First-principles data

formula	symmetry	functional	result
La2Ir4GaAs3	P-4m2	r²SCAN	EFG V_zz (La) -4.09 ×10²¹ V/m²; (V_xx − V_yy)/V_zz at the La site 0.63; modulus of the lanthanum nuclear quadrupole coupling e²Qq/h 20.4 MHz; highest ν_NQR(La) 4.18 MHz; EFG V_zz (Ga) -5.59 ×10²¹ V/m²; (V_xx − V_yy)/V_zz at the Ga site 0.00
ordered Rb1.5Na0.5Se	Ibam	r²SCAN+rVV10	EFG V_zz (Na) 0.114 ×10²¹ V/m²; (V_xx − V_yy)/V_zz at the Na site 0.59; modulus of the sodium nuclear quadrupole coupling e²Qq/h 0.287 MHz; highest ν_NQR(Na) 0.152 MHz; EFG V_zz (Se) 3.95 ×10²¹ V/m²; (V_xx − V_yy)/V_zz at the Se site 0.76
Ca2MgIrO6	C2/m	r²SCAN	EFG V_zz (Ca) -2.53 ×10²¹ V/m²; (V_xx − V_yy)/V_zz at the Ca site 0.47; modulus of the calcium nuclear quadrupole coupling e²Qq/h 2.50 MHz; highest ν_NQR(Ca) 0.523 MHz; EFG V_zz (Mg) -0.36 ×10²¹ V/m²; (V_xx − V_yy)/V_zz at the Mg site 0.73
Tl2AgAuTe2	P-6m2	r²SCAN+rVV10	EFG V_zz (Tl) 0.43 ×10²¹ V/m²; (V_xx − V_yy)/V_zz at the Tl site 0.00; EFG V_zz (Ag) 15.6 ×10²¹ V/m²; (V_xx − V_yy)/V_zz at the Ag site 0.00
Sr2CuAgP2	P-6m2	r²SCAN	EFG V_zz (Sr) -1.51 ×10²¹ V/m²; (V_xx − V_yy)/V_zz at the Sr site 0.00; modulus of the strontium nuclear quadrupole coupling e²Qq/h 11.1 MHz; highest ν_NQR(Sr) 1.85 MHz; EFG V_zz (Cu) 9.95 ×10²¹ V/m²; (V_xx − V_yy)/V_zz at the Cu site 0.00
Sc6FeGe2	P-62m	r²SCAN	EFG V_zz (Fe) 0.56 ×10²¹ V/m²; (V_xx − V_yy)/V_zz at the Fe site 0.00; EFG V_zz (Ge) 2.40 ×10²¹ V/m²; (V_xx − V_yy)/V_zz at the Ge site 0.00; modulus of the germanium nuclear quadrupole coupling e²Qq/h 11.4 MHz; highest ν_NQR(Ge) 1.89 MHz
SrLaMgNbO6	I-4	r²SCAN	EFG V_zz (Sr) -6.35 ×10²¹ V/m²; (V_xx − V_yy)/V_zz at the Sr site 0.00; modulus of the strontium nuclear quadrupole coupling e²Qq/h 46.8 MHz; highest ν_NQR(Sr) 7.80 MHz; EFG V_zz (La) -18.8 ×10²¹ V/m²; (V_xx − V_yy)/V_zz at the La site 0.00
KTlCr2O8	P-3	r²SCAN	EFG V_zz (Cr) -0.38 ×10²¹ V/m²; (V_xx − V_yy)/V_zz at the Cr site 0.00; modulus of the chromium nuclear quadrupole coupling e²Qq/h 1.40 MHz; highest ν_NQR(Cr) 0.698 MHz
C18H17BrN2O2	P21	r²SCAN+rVV10	EFG V_zz (Br) 72.3 ×10²¹ V/m²; (V_xx − V_yy)/V_zz at the Br site 0.05; modulus of the bromine nuclear quadrupole coupling e²Qq/h 540 MHz; highest ν_NQR(Br) 270 MHz
CaAgAuSi2	I-4m2	r²SCAN	EFG V_zz (Si) 0.87 ×10²¹ V/m²
YZr4N6	Cmcm	r²SCAN	EFG V_zz (Y) 10.0 ×10²¹ V/m²; (V_xx − V_yy)/V_zz at the Y site 0.53
MnAgAu4Al2	R-3m	r²SCAN	EFG V_zz (Mn) -0.62 ×10²¹ V/m²; (V_xx − V_yy)/V_zz at the Mn site 0.00; modulus of the manganese nuclear quadrupole coupling e²Qq/h 4.98 MHz; highest ν_NQR(Mn) 1.49 MHz; EFG V_zz (Ag) 1.09 ×10²¹ V/m²; (V_xx − V_yy)/V_zz at the Ag site 0.00
CsAuSe2	P4/mbm	r²SCAN+rVV10	EFG V_zz (Cs) 6.22 ×10²¹ V/m²; (V_xx − V_yy)/V_zz at the Cs site 0.00; modulus of the cesium nuclear quadrupole coupling e²Qq/h 0.516 MHz; highest ν_NQR(Cs) 0.111 MHz; EFG V_zz (Se) -39.3 ×10²¹ V/m²; (V_xx − V_yy)/V_zz at the Se site 0.10
La3Mn2Ga9	Immm	r²SCAN	EFG V_zz (Mn) -1.13 ×10²¹ V/m²; (V_xx − V_yy)/V_zz at the Mn site 0.23; modulus of the manganese nuclear quadrupole coupling e²Qq/h 9.04 MHz; highest ν_NQR(Mn) 2.69 MHz
Hf2Mo	I4/mmm	r²SCAN	EFG V_zz (Mo) 4.83 ×10²¹ V/m²; (V_xx − V_yy)/V_zz at the Mo site 0.00; modulus of the molybdenum nuclear quadrupole coupling e²Qq/h 2.57 MHz; highest ν_NQR(Mo) 0.771 MHz
Ba3Ga2NbO9	P-3m1	r²SCAN	EFG V_zz (Ga) -0.26 ×10²¹ V/m²; (V_xx − V_yy)/V_zz at the Ga site 0.00; modulus of the gallium nuclear quadrupole coupling e²Qq/h 1.08 MHz; highest ν_NQR(Ga) 0.542 MHz; EFG V_zz (Nb) -0.03 ×10²¹ V/m²
Cs2KMg2F7	I4/mmm	r²SCAN	EFG V_zz (Cs) 5.36 ×10²¹ V/m²; (V_xx − V_yy)/V_zz at the Cs site 0.00; modulus of the cesium nuclear quadrupole coupling e²Qq/h 0.444 MHz; highest ν_NQR(Cs) 0.095 MHz; EFG V_zz (K) -0.12 ×10²¹ V/m²; (V_xx − V_yy)/V_zz at the K site 0.00
cupric iodate	P2_1/m	r²SCAN+rVV10	EFG V_zz (Cu) -18.4 ×10²¹ V/m²; (V_xx − V_yy)/V_zz at the Cu site 0.08; modulus of the copper nuclear quadrupole coupling e²Qq/h 98.0 MHz; highest ν_NQR(Cu) 49.1 MHz
YPSe3S	P-1	r²SCAN+rVV10	EFG V_zz (Y) -4.10 ×10²¹ V/m²; (V_xx − V_yy)/V_zz at the Y site 0.90; EFG V_zz (P) -1.67 ×10²¹ V/m²; (V_xx − V_yy)/V_zz at the P site 0.40; EFG V_zz (S) 17.5 ×10²¹ V/m²; (V_xx − V_yy)/V_zz at the S site 0.10
Nb6AuIn	Pm-3	r²SCAN	EFG V_zz (Nb) 8.13 ×10²¹ V/m²; (V_xx − V_yy)/V_zz at the Nb site 0.36; modulus of the niobium nuclear quadrupole coupling e²Qq/h 62.9 MHz; highest ν_NQR(Nb) 10.4 MHz; EFG V_zz (Au) 0.00 ×10²¹ V/m²; EFG V_zz (In) 0.00 ×10²¹ V/m²
Ca2LaAgF8	I4/mmm	r²SCAN	EFG V_zz (La) -8.98 ×10²¹ V/m²; (V_xx − V_yy)/V_zz at the La site 0.00; modulus of the lanthanum nuclear quadrupole coupling e²Qq/h 44.7 MHz; highest ν_NQR(La) 9.58 MHz; EFG V_zz (F) -0.22 ×10²¹ V/m²; (V_xx − V_yy)/V_zz at the F site 0.91
C17H13AgClN3S	P-1	r²SCAN+rVV10	EFG V_zz (Cl) 8.43 ×10²¹ V/m²; (V_xx − V_yy)/V_zz at the Cl site 0.42; modulus of the chlorine nuclear quadrupole coupling e²Qq/h 16.6 MHz; highest ν_NQR(Cl) 8.56 MHz
Sr2CaAg3Bi4	P-4m2	r²SCAN+rVV10	EFG V_zz (Sr) 1.28 ×10²¹ V/m²; (V_xx − V_yy)/V_zz at the Sr site 0.67; modulus of the strontium nuclear quadrupole coupling e²Qq/h 9.42 MHz; highest ν_NQR(Sr) 1.51 MHz; EFG V_zz (Ca) -0.85 ×10²¹ V/m²; (V_xx − V_yy)/V_zz at the Ca site 0.00
BaCr5S8	C2/m	r²SCAN	EFG V_zz (Ba) 13.1 ×10²¹ V/m²; (V_xx − V_yy)/V_zz at the Ba site 0.65; modulus of the barium nuclear quadrupole coupling e²Qq/h 74.5 MHz; highest ν_NQR(Ba) 39.8 MHz
KNa2NpO5	Immm	r²SCAN	EFG V_zz (K) 2.48 ×10²¹ V/m²; (V_xx − V_yy)/V_zz at the K site 0.07; modulus of the potassium nuclear quadrupole coupling e²Qq/h 3.62 MHz; highest ν_NQR(K) 1.81 MHz; EFG V_zz (Na) 1.35 ×10²¹ V/m²; (V_xx − V_yy)/V_zz at the Na site 0.75
Ca2LaMg	P4mm	r²SCAN	EFG V_zz (La) 0.37 ×10²¹ V/m²; (V_xx − V_yy)/V_zz at the La site 0.00; modulus of the lanthanum nuclear quadrupole coupling e²Qq/h 1.85 MHz; highest ν_NQR(La) 0.396 MHz; EFG V_zz (Mg) 0.34 ×10²¹ V/m²; (V_xx − V_yy)/V_zz at the Mg site 0.00
Hf6Fe5Co	Immm	r²SCAN	EFG V_zz (Co) -0.71 ×10²¹ V/m²; (V_xx − V_yy)/V_zz at the Co site 0.26; modulus of the cobalt nuclear quadrupole coupling e²Qq/h 7.24 MHz; highest ν_NQR(Co) 1.54 MHz
Mg2NbPt3	P4/mmm	r²SCAN	EFG V_zz (Mg) -0.33 ×10²¹ V/m²; (V_xx − V_yy)/V_zz at the Mg site 0.00; modulus of the magnesium nuclear quadrupole coupling e²Qq/h 1.61 MHz; highest ν_NQR(Mg) 0.483 MHz
CsK2InAs2	Ibam	r²SCAN+rVV10	EFG V_zz (As) -14.9 ×10²¹ V/m²; (V_xx − V_yy)/V_zz at the As site 0.35; modulus of the arsenic nuclear quadrupole coupling e²Qq/h 112 MHz; highest ν_NQR(As) 57.2 MHz
BaPdInGe2	I4mm	r²SCAN	EFG V_zz (Ge) 10.4 ×10²¹ V/m²; (V_xx − V_yy)/V_zz at the Ge site 0.74; modulus of the germanium nuclear quadrupole coupling e²Qq/h 49.4 MHz; highest ν_NQR(Ge) 7.87 MHz
Ca2FeAlPO3	P4/nmm	r²SCAN	EFG V_zz (Fe) 1.16 ×10²¹ V/m²; (V_xx − V_yy)/V_zz at the Fe site 0.53; (V_xx − V_yy)/V_zz at the Al site 0.07
Rb2PtTeS	Imm2	r²SCAN+rVV10	EFG V_zz (Rb) 3.58 ×10²¹ V/m²; (V_xx − V_yy)/V_zz at the Rb site 0.65; modulus of the rubidium nuclear quadrupole coupling e²Qq/h 11.5 MHz; highest ν_NQR(Rb) 6.16 MHz; EFG V_zz (Te) -35.6 ×10²¹ V/m²; (V_xx − V_yy)/V_zz at the Te site 0.34